Simulation summary

r2SCAN gives RbMg3Al8 (P3m1) a volume of the conventional unit cell of 290.2 Å³ and a number of atoms in the cell of 12. r2SCAN predicts that H1 N3 U2 (C2/m) has a unit cell volume (Z = 4) of 300.5 Å³ and a volume per atom of 12.52 Å³. r2SCAN predicts that Cu2VO5 (Cmcm) has a cell volume (Z = 4) of 378.6 Å³ and a volume per atom of 11.83 Å³. r2SCAN predicts that La6Al6Sn36Sb11 (P-3m1) has a volume of the unit cell of 2004 Å³, a number of atoms in the cell of 59 and a volume per atom of 33.96 Å³. r2SCAN gives the strontium scandium oxide SrSc2O4 (Cmcm) a cell volume (Z = 4) of 352.0 Å³. r2SCAN+rVV10+SOC predicts that Ba2 Cl2 Mg1 S2 (I4/mmm) has a volume of the unit cell (Z = 2) of 383.8 Å³. PET-OMat-S (machine-learned potential) gives the strontium platinum arsenide SrPtAs2 (Cmcm) a unit-cell volume of 359.9 Å³ and a number of formula units Z of 4. r2SCAN+U predicts that CsFeTiO4 (Pmma) has a cell volume V of 302.8 Å³ and a number of atoms in the cell of 14.